DFT results

r2SCAN with HSE06 band edges gives erbium incorporated on the strontium sublattice in paracelsian-type Ga₂SrSi₂O₈ an E_ZPL (hole capture, initial charge 0) of 5.03 eV, a reorganization energy for hole capture by the q = 0 defect of 2.13 eV, a mean phonon energy of the q → q + 1 hole-capture transition with q = 0 of 56 meV, a Huang–Rhys factor S (lower bound, hole capture, q = 0) of 37.9, a classical hole capture barrier from the configuration coordinate diagram (initial charge 0) of 0.99 eV and a free-to-bound emission peak (radiative hole capture, initial q = 0) of 2.90 eV.

r2SCAN with HSE06 band edges gives interstitial scandium in ScCuS₂ (space group P3m1) (remark: further charges may be stable) an E_ZPL (hole capture, initial charge +2) of 1.02 eV, a reorganization energy for hole capture by the q = +2 defect of 0.28 eV, a mean phonon energy of the q → q + 1 hole-capture transition with q = +2 of 33 meV, a Huang–Rhys factor S (lower bound, hole capture, q = +2) of 8.3, a classical hole capture barrier from the configuration coordinate diagram (initial charge +2) of 0.49 eV and a free-to-bound emission peak (radiative hole capture, initial q = +2) of 0.74 eV.

r2SCAN with HSE06 band edges predicts that fluorine incorporated on the sulfur sublattice in GaCdPS (space group R3m) (remark: further charges may be stable) has an E_ZPL (hole capture, initial charge -1) of 1.41 eV, a reorganization energy for hole capture by the q = -1 defect of 0.41 eV, a mean phonon energy of the q → q + 1 hole-capture transition with q = -1 of 24 meV, a Huang–Rhys factor S (lower bound, hole capture, q = -1) of 17.4, a classical hole capture barrier from the configuration coordinate diagram (initial charge -1) of 0.60 eV and a free-to-bound emission peak (radiative hole capture, initial q = -1) of 1.00 eV.

r2SCAN with HSE06 band edges gives interstitial tin in AgSnO₅P (space group C2/c) (remark: further charges may be stable) an E_ZPL (hole capture, initial charge 0) of 1.79 eV, a reorganization energy for hole capture by the q = 0 defect of 0.56 eV, a mean phonon energy of the q → q + 1 hole-capture transition with q = 0 of 57 meV, a Huang–Rhys factor S (lower bound, hole capture, q = 0) of 9.8 and a free-to-bound emission peak (radiative hole capture, initial q = 0) of 1.22 eV.

r2SCAN with HSE06 band edges predicts that Ca vacancy in Ba2CaC6O6N6 (space group R-3) (remark: further charges may be stable) has a zero-phonon line (ZPL) for electron capture at q = -1 of 4.27 eV, a dFC (electron capture, initial charge state -1) of 1.31 eV, a ⟨ħω⟩ (e⁻ capture, initial q = -1) of 111 meV, a classical nonradiative multiphonon (NMP) barrier for electron capture in charge state -1 of 1.68 eV, an emission peak energy for radiative electron capture in charge state -1 of 2.96 eV and a spectral width of the emission at T = 300 K (e⁻ capture, initial q = -1) of 0.91 eV.

r2SCAN+rVV10 with HSE06 band edges gives Fe on Sn's site in 2H-SnS2 (space group P-3m1) (remark: further charges may be stable) an E_ZPL (hole capture, initial charge -1) of 1.43 eV, a reorganization energy for hole capture by the q = -1 defect of 0.25 eV, a mean phonon energy of the q → q + 1 hole-capture transition with q = -1 of 28 meV, a Huang–Rhys factor S (lower bound, hole capture, q = -1) of 9.1, a classical hole capture barrier from the configuration coordinate diagram (initial charge -1) of 1.35 eV and a free-to-bound emission peak (radiative hole capture, initial q = -1) of 1.17 eV.

r2SCAN with HSE06 band edges gives iron incorporated on the calcium sublattice in K2NiF4-type calcium orthosilicate a zero-phonon line (ZPL) for electron capture at q = +1 of 3.73 eV, a dFC (electron capture, initial charge state +1) of 1.20 eV, a ⟨ħω⟩ (e⁻ capture, initial q = +1) of 63 meV, a lower-bound Huang-Rhys factor for capture of an electron by the defect with charge +1 of 19.1, a classical nonradiative multiphonon (NMP) barrier for electron capture in charge state +1 of 1.33 eV and an emission peak energy for radiative electron capture in charge state +1 of 2.53 eV.

HSE06 gives Li on B's site in h-BN (space group P63/mmc) a zero-phonon line (ZPL) for electron capture at q = 0 of 2.99 eV, a dFC (electron capture, initial charge state 0) of 0.57 eV, a ⟨ħω⟩ (e⁻ capture, initial q = 0) of 114 meV, a lower-bound Huang-Rhys factor for capture of an electron by the defect with charge 0 of 5.0, a classical nonradiative multiphonon (NMP) barrier for electron capture in charge state 0 of 2.54 eV and an emission peak energy for radiative electron capture in charge state 0 of 2.41 eV.